First-principles data

[r2SCAN meta-GGA] Co2SeO4F2 (C2/c): total magnetic moment per formula unit = 0.00 μB
[HSE06 hybrid DFT] salt of tartar (K2CO3) (P6_3/mmc): magnetic moment = 0.00 μB/formula unit
[r2SCAN meta-GGA] Sr2Cu3Co2N3 (Amm2) (remark: the magnetic order is undecided): magnetic moment = 2.08 μB per formula unit
[DFT (PBEsol)] Ta5Mn4Co (P4/mmm) (remark: other calculations of this phase find no net moment): magnetic moment = 1.50 μB per formula unit
[HSE06 hybrid DFT] MgCr2TaO6 (R3) (remark: another spin order may be lower): magnetic moment per formula unit = 5.0 μB
[r2SCAN meta-GGA] RbMoPO5Cl (P4/nmm) (remark: other calculations of this phase find no net moment): net magnetic moment = 1.00 μB/formula unit
[r2SCAN meta-GGA] Pb2(VO)3(SeO3)5 (Pnma) (remark: in its own antiferromagnetic order): net moment = 0.00 μB per formula unit
[WC] AuFe2Zn (P4/mmm) (remark: another spin order may be lower): magnetic moment = 5.09 μB/formula unit
[r2SCAN meta-GGA] LaAlNpO6 (P-31c): net magnetic moment = 1.00 μB/formula unit
[DFT (PBEsol)] Ti3Si (P4_2/n): net magnetic moment per formula unit = 0.00 μB
[r²SCAN+rVV10] palmierite-type Ba3Nb2O8 (R-3m): net magnetic moment = 0.00 μB/formula unit
[r2SCAN meta-GGA] Ba2ThPoO6 (R-3): total magnetic moment = 0.00 μB per formula unit
[r²SCAN-L] IrNi5 (Cmmm): total magnetic moment = 3.93 μB per formula unit
[r2SCAN meta-GGA] Os2IrB6 (Cmcm): total magnetic moment = 0.00 μB per formula unit
[r2SCAN meta-GGA] Ta3VC4 (R-3m): magnetic moment = 0.00 μB per formula unit
[r2SCAN meta-GGA] Fr2RaZn3F12 (R-3m): net moment = 2.00 μB per formula unit
[HSE06 hybrid DFT] Fe2CoPd2Ni (P4mm) (remark: another spin order may be lower): total spin moment per formula unit = 10.06 μB
[HSE06 hybrid DFT] La4Mg3W3O18 (C2/m): total magnetic moment = 0.00 μB/formula unit
[r²SCANh] LiAlSiS4 (I-4): total spin moment per formula unit = 0.00 μB
[DFT (PBE)] TlSr2I5 (I4/mcm): net moment = 0.00 μB per formula unit
[r²SCAN+U] AgFeCrF7 (Cc): net magnetic moment per formula unit = 0.00 μB
[r2SCAN meta-GGA] U3Hf5C8 (C2/m) (remark: the magnetic order is undecided): total spin moment per formula unit = 0.00 μB
[r2SCAN meta-GGA] Sr2MgMn2Sb2O2 (I4/mmm): magnetic moment = 0.00 μB/formula unit
[v2-sregTM] PdCoPt2 (P4/mmm): magnetic moment = 2.89 μB per formula unit